| Formula | Symmetry | Case | Theory | Remark | Surface energy γ [J/m²] |
|---|---|---|---|---|---|
| monoclinic Nb₁₂WO₃₃ (101̄) surface | - | O termination above half a layer of Nb, half a layer of O, O (out of 3 O), half a layer of Nb, 2 O (out of 3 O), half a layer of O, half a layer of Nb and O | r2SCAN meta-GGA | - | 0.89 |
| Ti₅Ni₆Al (001) surface | Immm | 6.0 Å film | DFT (PBEsol) | - | 2.06 |
| Ta₂VRe₂ (001) surface | P4/mmm | - | r2SCAN meta-GGA | - | 3.51 |
| ordered Hg₀.₅Zn₀.₅S (001) surface | I4̄2d | - | r2SCAN meta-GGA | - | 0.45 |
| RuMo₂S₄ (100) surface | P1̄ | S termination above MoS | r2SCAN meta-GGA | - | 0.38 |
| BeCN₂ (310) surface | I4̄2d | Be termination above N | r2SCAN meta-GGA | - | 0.49 |
| ZrPd₂Sb (101̄0) surface | P6₃/mmc | 7.7 Å film | r2SCAN meta-GGA | - | 1.45 |
| ZrAl₂Si (100) surface | I4/mmm | 9.6 Å film | r2SCAN meta-GGA | - | 1.65 |
| HgI2 | P-3m1 | (10-10) surface | r2SCAN+rVV10 | perhaps lowered by a distortion | 0.20 |
| NaAg₃Ga₂ (101̄0) surface | P6/mmm | - | r2SCAN meta-GGA | - | 0.77 |
| K₂PO₃F (101) surface | Pnma | F termination above F | r2SCAN meta-GGA | - | 0.34 |
| ordered Ga₀.₅Al₀.₅I₂ (001) surface | Pnna | - | r2SCAN meta-GGA | - | 0.03 |
| MoS₂ (0001) surface | P6₃/mmc | S termination above Mo | r2SCAN+rVV10 | - | 0.13 |
| Sc₃Ru₂IrAl₃ (101̄0) surface | P6̄2m | 17.6 Å film | HSE06 hybrid DFT | doubtful: it includes the strain energy of another functional's geometry | 1.66 |
| RbKS (011) surface | Pnma | - | r2SCAN meta-GGA | - | 0.29 |
| SrS₃ (101) surface | P4̄2₁m | S termination above Sr | r2SCAN meta-GGA | - | 0.38 |
| NbCrAs₂ (101̄0) surface | P3̄m1 | - | r2SCAN meta-GGA | - | 1.16 |
| TiCuSi (210) surface | Pnma | Si termination above Ti | r2SCAN meta-GGA | - | 1.78 |
| ordered GeSe₀.₅S₀.₅ (102) surface | P2₁/m | - | r2SCAN+rVV10 | - | 0.33 |
| Na₂SnTeO₆ (001) surface | P2₁/c | - | r2SCAN meta-GGA | - | 1.27 |
| ordered NaIn₀.₅Al₀.₅Ge₂ (111) surface | Cc | - | r2SCAN+rVV10 | perhaps lowered by a distortion | 0.78 |
| ScAu₂Al (110) surface | Fm3̄m | 9.2 Å film | MS-B86bl | doubtful: it includes the strain energy of another functional's geometry | 1.16 |
| Li₂Ba₂ThS₅ (311̄) surface | C2/m | - | r2SCAN+rVV10 | - | 0.62 |
| La₄Bi₂AsN₂ (010) surface | C2/m | 6.2 Å film | HSE06 hybrid DFT | doubtful: it includes the strain energy of another functional's geometry | 0.73 |